Simulation summary

r2SCAN predicts that rhombohedral PbHfO3 (space group R-3) has a volume of the conventional unit cell (hexagonal axes) of 522.6 Å³ and a number of atoms in the cell of 30.

r²SCAN+D3(BJ) predicts that CdZn3Te4 (space group P-43m) has a volume of the conventional unit cell of 236.9 Å³ and a number of formula units Z of 1.

PET-OMat-S (machine-learned potential) gives trigonal Zn3S2Se (space group P3m1) a volume of the conventional unit cell of 127.9 Å³ and a number of atoms in the cell of 6.

MACE-MPA-0 (machine-learned potential) gives tetragonal TaFeRh2 (space group P4/mmm) a volume of the conventional unit cell of 57.17 Å³, a number of formula units Z of 1 and a volume per atom of 14.29 Å³.

rVV10 gives tetragonal V5CuFe4 (space group P4/mmm) a volume of the conventional unit cell of 122.2 Å³ and a number of atoms in the cell of 10.

PET-MAD-S 1.6 (machine-learned potential) gives anti-rutile Ti2N a volume of the conventional unit cell (Z = 2) of 73.75 Å³.

HSE06 predicts that monoclinic Ni4MgSb (space group C2/m) has a volume of the conventional unit cell of 154.2 Å³ and a number of formula units Z of 2.

r²SCAN+SOC gives cubic ThB12 (space group Fm-3m) a volume of the conventional unit cell (Z = 4) of 438.5 Å³.

revPBE gives HfGeO4 (space group I41/a) a volume of the conventional unit cell of 260.2 Å³ and a number of formula units Z of 4.

GFN1-xTB (tight binding) gives triclinic Ga5AlP6 (space group P1) a volume of the conventional unit cell of 268.0 Å³ and a number of atoms in the cell of 12.

r2SCAN gives bcc W a volume of the conventional unit cell of 31.94 Å³ and a number of atoms in the cell of 2.

r²SCAN+rVV10 predicts that trigonal BiSnBr2 (space group P-3m1) has a volume of the conventional unit cell of 279.8 Å³ and a number of atoms in the cell of 8.

PET-OMAD-S (machine-learned potential) gives monoclinic CsRbZrBr3I3 (space group C2) a volume of the conventional unit cell of 692.0 Å³ and a number of formula units Z of 2.

r²SCAN+rVV10 gives orthorhombic CsCuBr2 (space group Cmcm) a volume of the conventional unit cell of 479.4 Å³ and a number of formula units Z of 4.

HSE06 predicts that monoclinic PbCdSn2Te4 (space group P2/m) has a volume of the conventional unit cell (8 atoms) of 253.2 Å³ and a volume per atom of 31.65 Å³.

PET-OMat-S (machine-learned potential) predicts that hexagonal TiMoN2 (space group P-6m2) has a volume of the conventional unit cell (Z = 1) of 39.13 Å³ and a volume per atom of 9.782 Å³.

r²SCAN+rVV10 predicts that trigonal In2CoAu3Sn3 (space group P3m1) (remark: not the ground state) has a volume of the conventional unit cell (9 atoms) of 202.8 Å³.

HSE06 predicts that orthorhombic As2O5 has a volume of the conventional unit cell of 343.0 Å³ and a number of formula units Z of 4.

r2SCAN predicts that orthorhombic ScRuAl (space group Cmcm) has a volume of the conventional unit cell (24 atoms) of 396.7 Å³.

optB86b-vdW predicts that orthorhombic Mg3Sc6Hf2Ti (space group Cmmm) has a volume of the conventional unit cell (Z = 2) of 536.9 Å³ and a volume per atom of 22.37 Å³.

EAM (force field) predicts that orthorhombic Au3Cu (space group Cmmm) has a volume of the conventional unit cell of 126.4 Å³ and a number of atoms in the cell of 8.

r2SCAN predicts that orthorhombic KCa2IO6 (space group Pmn21) has a volume of the conventional unit cell of 291.8 Å³ and a number of atoms in the cell of 20.

r2SCAN predicts that cubic CaNb6Ga (space group Pm-3) has a volume of the conventional unit cell (8 atoms) of 148.6 Å³ and a volume per atom of 18.57 Å³.

r²SCAN+D4 gives Nb2O4(TeO3) (space group C2) a volume of the conventional unit cell of 533.2 Å³ and a number of formula units Z of 4.

HSE06+D3 gives monoclinic I2Br (space group C2) (remark: doubtful: it relaxed to a cell whose proportions differ from the given one's by over 8%) a volume of the conventional unit cell of 547.3 Å³, a number of atoms in the cell of 12 and a volume per atom of 45.61 Å³.

r2SCAN gives Li3IrSn (space group R3m) a volume of the conventional unit cell (hexagonal axes) of 236.4 Å³ and a number of formula units Z of 3.

r2SCAN predicts that Zr7WB16 (space group R-3m) has a volume of the conventional unit cell (hexagonal axes) of 1459 Å³ and a number of formula units Z of 6.

r2SCAN predicts that tetragonal Ba2SSe (space group P4/mmm) has a volume of the conventional unit cell of 139.7 Å³ and a number of formula units Z of 1.

PBEsol gives cubic MgAg4Sn (space group F-43m) a volume of the conventional unit cell of 455.8 Å³ and a number of formula units Z of 4.

PBEsol predicts that orthorhombic Mo2Co5Rh (space group Amm2) has a volume of the conventional unit cell (16 atoms) of 185.6 Å³ and a volume per atom of 11.60 Å³.

MACE-MPA-0 (machine-learned potential) gives monoclinic CoNiGe2 (space group P21) a volume of the conventional unit cell (Z = 2) of 100.6 Å³.

r²SCAN+D3(BJ) predicts that rhombohedral C3H12GaN (space group R3m) has a volume of the conventional unit cell (hexagonal axes, 51 atoms) of 458.7 Å³.